{"formula": "Sr2(CN2)Cl2", "sg": "C2/m", "case": "Li on Sr's site, in the growth that favours it most", "xc": "r2SCAN with HSE06 band edges", "remark": "further charges may be stable", "energy of formation for net charge 0 with the electron chemical potential at the VBM [eV]": 2.86, "energy of formation for net charge -1 with the electron chemical potential at the VBM [eV]": 4.30}
{"formula": "NpIBr₃", "sg": "Pmma", "xc": "r2SCAN+rVV10", "ΔEf [eV/atom]": -1.46}
{"formula": "Pnma ZrPtGe(001)/P6₃mc AlN(101̄0) junction", "xc": "r2SCAN+rVV10", "shortest interatomic distance across the interface [angstrom]": 2.06, "dipole-induced potential shift at the interface [eV]": 0.486}
{"formula": "Rh₅Mg₃", "sg": "Cmmm", "xc": "r2SCAN", "remark": "metallic, and in good metals electrons carry most of the heat", "Pugh ratio (K/G)": 2.60, "speed of longitudinal sound waves [km/s]": 5.24, "speed of sound (transverse waves) [km/s]": 2.64, "mean sound velocity vm [km/s]": 2.96, "Debye temp. [K]": 362, "minimum phonon thermal conductivity [W m-1 K-1]": 0.99}
{"formula": "interface between Ti₅Sn₃ and CdS(101̄0)", "xc": "r2SCAN with HSE06 band edges", "remark": "this method failed its lab check", "electron barrier height [eV]": -0.02, "hole barrier height [eV]": 2.18}
{"formula": "AlGaZn₂Ca", "sg": "Imm2", "xc": "r2SCAN", "σ_abs/V for a small spherical nanoparticle in water at λ = 400–700 nm [μm²/μm³]": 13, "σ_abs/V for a small spherical nanoparticle in water at λ = 700–1350 nm [μm²/μm³]": 7.8}
{"formula": "zircon-type ZrSiO₄", "case": "Y–vacancy defect pair (Y_Zr–V_O)", "xc": "r2SCAN", "metastable E(+/0) - E_VBM [eV]": 2.93, "metastable acceptor ionization energy (0/-) [eV]": 2.60}
{"formula": "P3̄m1 MgAl₂C₂(0001)/P3̄m1 La₂O₃(0001) junction", "xc": "r2SCAN+rVV10", "work of interfacial separation [J/m²]": 1.03, "shortest interatomic distance across the interface [angstrom]": 1.86, "dipole-induced potential shift at the interface [eV]": 0.82}